LiInSiO₄ olivine(001) slab / r2SCAN meta-GGA / surface energy 1.16 J/m²